First-principles data

## TaPd (space group P4/nmm)
MS-B86bl results
unit cell volume (4 atoms): 65.03 Å³